- BaSrMgSi$_{2}$O$_{7}$ in #4, vacant Si site, 2a position (0.44, 0.47, 0.6), optimal growth conditions for forming this defect: r2SCAN with HSE06 band edges charge-state -3 formation energy (E$_{F}$ at the VB maximum) 16.16 eV, charge-state -4 formation energy (E$_{F}$ at the VB maximum) 20.74 eV
- CrB-type ScGa: DFT (r2SCAN) work of adhesion at the interface with Mg(0001) calculated with the r2SCAN functional 1.12 J m-2
- Y12Cu6Ga in Im-3: DFT (r2SCAN) optical absorption per unit volume of a small spherical particle in water between 400 and 700 nm 22 μm²/μm³, optical absorption per unit volume of a small spherical particle in water between 700 and 1350 nm 5.5 μm²/μm³
- Cs2UO2Se2 in C2/m, at 300 K: r2SCAN+rVV10 lattice thermal conductivity 1.5 W/m·K, lattice thermal conductivity without isotope scattering 1.5 W/m·K, κ$_{L}$ at 100 nm grain size 1.2 W/m·K, phonon thermal diffusivity D$_{ph}$ 1.2 mm²/s, C$_{V}$ 1.29 MJ/(m³ K), anharmonic phonon linewidth as a percentage of phonon frequency (weighted by heat capacity) 2.1
- K$_{2}$Li(NH$_{2}$)$_{3}$ in #84: DFT (r2SCAN) K c-axis RMS displacement at 298 K 0.165 Å, rms thermal displacement of K atoms normal to the c axis at 298 K 0.153 Å, Li c-axis RMS displacement at 298 K 0.157 Å, rms thermal displacement of Li atoms normal to the c axis at 298 K 0.147 Å, N c-axis RMS displacement at 298 K 0.160 Å, rms thermal displacement of N atoms normal to the c axis at 298 K 0.156 Å
- Al$_{4}$Se$_{3}$S$_{2}$ in #12, lattice parameters set to In$_{4}$Se$_{3}$S$_{2}$ values: hybrid DFT (HSE06) density of states N(E) averaged over approximately E$_{F}$ ± 0.2 eV 0.246 states/eV per atom
- palladium manganese oxide (PdMnO$_{2}$) in #166, lattice parameters set to PdCoO$_{2}$ values: PET-OMat-S (machine-learned potential) (remark: without LO-TO splitting) highest Γ-point phonon frequency 667 cm-1
- magnesium zinc selenide (MgZn$_{4}$Se$_{5}$) in #156: DFT (r2SCAN) calculated density 4.82 g/cm3, energy relative to competing phases 13 meV per atom, cohesive energy (E$_{coh}$) 2.98 eV atom⁻¹
- sodium tin selenide (Na$_{2}$SnSe$_{3}$) in #14: r2SCAN+rVV10 bulk modulus B 18 GPa
- MnTi2S4 in R3m: hybrid DFT (HSE06) calculated E$_{g}$ 0.95 eV
- yttrium oxide (Y$_{6}$O) in #62: DFT (r2SCAN) calculated E$_{g}$ 0.00 eV
- NaAgTeI$_{6}$ in #146: PBEsol+D3 (remark: doubtful) m$_{h}$* (harmonic average over directions) 0.941 m_e
- thallium bismuth scandium sulfide (Tl$_{3}$BiSc$_{2}$S$_{6}$) in #12: DFT (r2SCAN) valence-band separation E$_{v1}$ − E$_{v2}$ 0.88 eV
- Ca$_{5}$Pt$_{2}$Bi intermetallic in #140: DFT (r2SCAN) plasma energy ħω_p 2.22 eV, rms Fermi velocity ⟨v_F²⟩^(1/2) 2.93 ×10⁵ m/s, resistivity–mean free path product (ρλ) 31.4 ×10⁻¹⁶ Ω m², smallest principal plasma frequency 1.82 eV, maximum Drude plasma frequency 2.40 eV, figure of merit ρλ along the optimal transport axis 27.3 ×10⁻¹⁶ Ω m²
- cobalt palladium telluride (CoPd$_{2}$Te$_{2}$) in #72: the bands' velocities (r2SCAN, with PBEsol's spin-orbit correction) plasma energy ħω_p (r2SCAN) 3.13 eV
- potassium barium rhodium oxide (KBaRhO$_{3}$) in #12: DFT (r2SCAN) V/N 17.5 Å3/atom
- Ba3PbO4 in C2/m: DFT (r2SCAN) valence-band separation E$_{v1}$ − E$_{v2}$ 0.01 eV
- NaSbI$_{4}$ in #13: r2SCAN+rVV10 modulus of elasticity in shear 7 GPa, modulus of elasticity in tension 18 GPa
- lanthanum iron fluoride (LaFeF$_{6}$) in #225: hybrid DFT (HSE06) net spin moment 0.62 Bohr magnetons per atom
- CuAgBr$_{2}$Cl$_{2}$ in #5: HSE06+D3(BJ) (remark: not the ground state; doubtful: the cell isn't fully relaxed) net spin moment 0.23 Bohr magnetons per atom
- NiGe (101) on top of VH$_{2}$ (111): r2SCAN+rVV10 ideal work of separation (W$_{sep}$) 2.28 J m-2, shortest distance across the interface 1.60 Å, ΔΦ (film relative to the substrate) 0.19 eV
- PdPt3In4 in Im-3m, +0.75% uniaxial strain along [110]: HISS+SOC density of states N(E) averaged over approximately E$_{F}$ ± 0.2 eV 0.279 states/eV per atom, elastic strain energy 0.214 meV per atom, longitudinal stress in uniaxial tension (+) or compression (−) 0.144 GPa
- Cu5O2(PO4)2 in P-1: DFT (r2SCAN) stiffness coefficient c$_{44}$ 61.5 GPa, stiffness coefficient c$_{55}$ 46.6 GPa, stiffness coefficient c$_{66}$ 52.7 GPa, stiffness coefficient c$_{14}$ 2.9 GPa, stiffness coefficient c$_{15}$ -22.3 GPa, stiffness coefficient c$_{16}$ -17.1 GPa
- glassy Zr–Al–O–N (29 at.% Zr, 8.7 at.% Al, 44.9 at.% O and 17.4 at.% N): r2SCAN+rVV10 (remark: a learned potential made the glass) harmonic heat capacity at 100 K 0.174 J/g·K, harmonic heat capacity at 150 K 0.280 J/g·K, harmonic heat capacity at 200 K 0.364 J/g·K, harmonic heat capacity at 250 K 0.428 J/g·K, harmonic heat capacity at 300 K 0.476 J/g·K, harmonic heat capacity at 400 K 0.537 J/g·K